Computed values

r2SCAN+rVV10 run on tetragonal NdLiSb2 in P4/nmm, No. 129 finished: unit-cell volume = 204.2 Å³, number of formula units Z = 2